Q: What does r2SCAN with HSE06 band edges give for a vacant copper site (Va_Cu) in chalcopyrite copper aluminium disulphide?
A: The (0/1-) defect level above the top of the valence band is 0.21 eV and the (0/1-) defect level below the bottom of the conduction band is 2.95 eV.

Task: estimate the HSE result for F2LaO2Y in P4mm (remark: doubtful: it includes the strain energy of another functional's geometry).
Answer: energy of mixing ΔE_mix (reference states: YOF and LaOF, both in space group P4/nmm) 27.55 meV/atom

Q: What does r2SCAN with HSE06 band edges give for fluorine at the oxygen position (F_O) in Al10B12Ba8O41 in P-1 (2i site, fractional coordinates 0.06, 0.29, 0.87, growth regime where this defect forms most readily)?
A: The defect formation energy at mid-gap is 0.49 eV.

Task: estimate the r²SCAN result for CrB-type tantalum monoboride ((001) in-plane biaxial strain of +0.8%).
Answer: lowest optical phonon frequency at Γ (imaginary shown as negative) 163.4 cm-1

Task: estimate the r2SCAN + spin-orbit coupling result for positive charge carriers (holes) in alpha-uranium tetrafluoride oxide (remark: The holes are so heavy that they may hop rather than move in bands, which the calculation assumes).
Answer: S at carrier concentration 1e+18 cm⁻³ and T = 300 K 832 μV/K, S at carrier concentration 1e+19 cm⁻³ and T = 300 K 634 μV/K, S at carrier concentration 1e+20 cm⁻³ and T = 300 K 435 μV/K and S at carrier concentration 1e+21 cm⁻³ and T = 300 K 237 μV/K

Q: What does r²SCAN give for In2Sn4Sr3 in C2/m?
A: The density of states at the Fermi energy is 0.14 per eV per atom.

Task: estimate the r²SCAN result for AgAl3As2Se2 in P-4m2.
Answer: √⟨u_c²⟩ of Ag at 298 K 0.141 Å, Ag RMS displacement ⊥ c at 298 K 0.193 Å, √⟨u_c²⟩ of Al at 298 K 0.099 Å, Al RMS displacement ⊥ c at 298 K 0.096 Å, √⟨u_c²⟩ of As at 298 K 0.092 Å and As RMS displacement ⊥ c at 298 K 0.087 Å

Q: What does r²SCAN give for FeSi-type ruthenium monosilicide in P2_13?
A: The compression modulus is 222 GPa.

Q: What does r²SCAN give for HfO12Rb2W3 in R-3m?
A: The valence-band separation E_v1 − E_v2 is 0.00 eV.

Task: estimate the r²SCAN result for Cd2Zn3Se3S2 in Cmc21.
Answer: compression modulus 63 GPa

Task: estimate the r2SCAN+rVV10 shifted to the HSE06 gap result for C6H5Cl2NaO4S in P2_1/c.
Answer: n (λ = 589 nm, E at 37° to a) 1.64, refractive index n_b at 589 nm 1.74 and RI at 589 nm (53° from the c axis) 1.87

Task: estimate the r2SCAN+U result for CaO4Ti2 in Cmcm.
Answer: elastic modulus c44 99.7 GPa, elastic modulus c55 86.9 GPa and elastic modulus c66 138 GPa

Q: What does HSE06 + spin-orbit coupling give for CB electrons in La2OTe2 in Ibam?
A: The S at carrier concentration 1e+18 cm⁻³ and T = 300 K is -366 μV/K, the S at carrier concentration 1e+19 cm⁻³ and T = 300 K is -180 μV/K and the S at carrier concentration 1e+20 cm⁻³ and T = 300 K is -54 μV/K.

Task: estimate the HSE result for AuCuSn in I4/mmm (uniaxial [110] strain of +4.5%) (remark: without LO-TO splitting).
Answer: maximum zone-center phonon frequency (no LO-TO splitting) 171 cm-1

Q: What does GGA-PBEsol give for MgHgZnTe3 in Cm?
A: The volume per atom is 31.8 Å^3/atom.

Q: What does rev-vdW-DF2 give for Te3Ti2 in P6_3/mmc?
A: The maximum local moment m_max is 0.52 Bohr magnetons, the μ_0M is 0.00 T, the absolute spin polarisation at the Fermi level is 0.00 % and the ferromagnetic stabilization energy relative to the lowest competing magnetic order is -7 meV per magnetic atom.

Q: What does BLYP give for AuLaPd2 in R3m (using the LaAuCu2 cell parameters)?
A: The near-Fermi-level density of states (DOS, window half-width ≈ 0.2 eV) is 0.576 states/eV per atom and the average Fermi velocity is 3.774 10⁵ m/s.

Q: What does r²SCAN give for Mn3P6Pd20 in Fm-3m?
A: The phonon cut-off frequency ν_max is 390 cm-1, the average phonon frequency is 163 cm-1, the θ_D (from mean phonon frequency) is 313 K, the largest phonon DOS gap is 74 cm-1, the vibrational zero-point energy is 30.4 meV/atom and the c_V(298 K) is 0.273 J/g·K.

Task: estimate the r²SCAN result for GaSnSr in P3m1.
Answer: 450 nm reflectance 42 %, 550 nm reflectance 46 %, 633 nm reflectance 51 % and 650 nm reflectance 51 %

Q: What does r²SCAN give for Sc3IrZn3Ge2 in P-62m?
A: The lightness (L*) is 73, the a* value is 10, the colour coordinate b* is -4 and the CIELAB chroma is 11.

Task: estimate the PET-MAD-S 1.6+D3(BJ) (machine-learned potential) result for ordered In0.25Ga0.75N in P-43m.
Answer: volume per atom 12.2 Å^3/atom

Q: What does GGA-PBEsol give for GaPt in P6_3/mmc (using the PtSn cell parameters)?
A: The basal-plane ρλ is 11.24 10⁻¹⁶ Ω m² and the product of resistivity and electron mean free path along the c direction is 19.82 10⁻¹⁶ Ω m².

Task: estimate the r2SCAN + spin-orbit coupling result for Mn2O8Ra3 in R-3m.
Answer: orbital moment per Mn atom (M ∥ c) -0.023 Bohr magnetons and orbital contribution to the Mn magnetic moment with spins oriented along the a axis -0.024 Bohr magnetons

Task: estimate the HSE result for Ba2Fe11Ge2O22 in P-3m1.
Answer: size of the largest magnetic moment inside any iron atomic sphere 4.01 Bohr magnetons and size of the largest magnetic moment inside any oxygen atomic sphere 0.20 Bohr magnetons